DFT results

The (001) facet of NiRhP (P4/nmm) (Rh termination above P) was studied in r2SCAN, where its scalar surface stress ½ Tr f (positive if tensile) equals 4.4 N/m.
Within r2SCAN, the (001) facet of Au₂In (I4/mmm) (Au termination above In) is found to have a scalar surface stress ½ Tr f (positive if tensile) of -1.4 N/m.
Within r2SCAN, the (001) surface of LaIr2Si (Cmcm) (ending in LaIr2Si over LaIr2Si) is found to have a scalar surface stress ½ Tr f (positive if tensile) of 1.5 N/m.
The (101) facet of Sr₂RhO₄ (I4/mmm) (a half layer of O termination above Sr) was studied in r2SCAN, where its scalar surface stress ½ Tr f (positive if tensile) equals 0.9 N/m.
The (001) facet of Pb₂HgCrO₆ (P1̄) (O termination above PbO) was studied in r²SCAN+rVV10, where its scalar surface stress ½ Tr f (positive if tensile) equals 0.2 N/m.
Within r2SCAN, the (010) facet of alpha-La₂WO₆ (O termination above 2 O) is found to have a scalar surface stress ½ Tr f (positive if tensile) of 0.9 N/m.
The (100) facet of Gd₂US₅ (Pnma) (a half layer of S termination above U) was studied in r2SCAN, where its scalar surface stress ½ Tr f (positive if tensile) equals 0.2 N/m.
Within r2SCAN, the (101̄4) facet of FeMoN₂ (P6₃/mmc) (N termination above FeMo) is found to have a scalar surface stress ½ Tr f (positive if tensile) of 1.1 N/m.
The (110) facet of Ba₈IrO₂ (C2/m) (Ba termination above Ba and O) was studied in r²SCAN+rVV10, where its scalar surface stress ½ Tr f (positive if tensile) equals 0.0 N/m.
Within r2SCAN, the (100) facet of La₃CuN₃ (P4/mmm) (a half layer of La₂N termination above LaCuN₂) is found to have a scalar surface stress ½ Tr f (positive if tensile) of 0.7 N/m.
Within r2SCAN, the (101̄0) facet of Zr₆MnTe₂ (P6̄2m) (Zr termination above Te) is found to have a scalar surface stress ½ Tr f (positive if tensile) of 0.4 N/m.
Within r2SCAN, the (100) facet of V-phase Sc₂AlSi₂ (a half layer of Al termination above Si) is found to have a scalar surface stress ½ Tr f (positive if tensile) of 0.9 N/m.
Within r2SCAN, the (100) facet of Cu₂SnSeS₂ (Cmc2₁) (CuS termination above SnSe) is found to have a scalar surface stress ½ Tr f (positive if tensile) of -0.5 N/m.
The (010) facet of RuAl₂ (Fddd) (Al termination above Ru) was studied in r2SCAN, where its scalar surface stress ½ Tr f (positive if tensile) equals 1.8 N/m.
Within r2SCAN, the (101̄1) facet of α-Zr (P6₃/mmc) (Zr termination above Zr) is found to have a scalar surface stress ½ Tr f (positive if tensile) of 1.5 N/m.
The (100) facet of ordered In₀.₈₇₅Al₀.₁₂₅As (F4̄3m) (a half layer of In termination above 4 As) was studied in r²SCAN+rVV10, where its scalar surface stress ½ Tr f (positive if tensile) equals 0.4 N/m.
The (0001) facet of SrCuSb (P6₃/mmc) (a half layer of Sr termination above CuSb) was studied in r²SCAN+rVV10, where its scalar surface stress ½ Tr f (positive if tensile) equals 0.1 N/m.
The (111) facet of CaBe₁₃ (Fm3̄c) (a half layer of Ca termination above 3 Be) was studied in r2SCAN, where its scalar surface stress ½ Tr f (positive if tensile) equals 0.6 N/m.
The (10-11) surface of Zr6N (P-31m) (ending in Zr over Zr, Zr and N) was studied in r2SCAN, where its scalar surface stress ½ Tr f (positive if tensile) equals 1.9 N/m.
The (001) facet of ScSbTe₃ (Pnma) (Te termination above Sb) was studied in r²SCAN+rVV10, where its scalar surface stress ½ Tr f (positive if tensile) equals 0.3 N/m.
Within r2SCAN, the (001) facet of NbPtGe (Pnma) (Nb termination above Ge) is found to have a scalar surface stress ½ Tr f (positive if tensile) of 4.0 N/m.
Within r²SCAN+rVV10, the (101̄) facet of Ba₂GeSe₄ (P2₁/m) (Ba termination above Se) is found to have a scalar surface stress ½ Tr f (positive if tensile) of 0.1 N/m.
The (001) surface of BaWS4 (P21/c) (ending in S over S and S) was studied in r²SCAN+rVV10, where its scalar surface stress ½ Tr f (positive if tensile) equals 0.5 N/m.
The (001) surface of B-Nb2O5 (C2/c) (ending in O over O) was studied in r2SCAN, where its scalar surface stress ½ Tr f (positive if tensile) equals 1.9 N/m.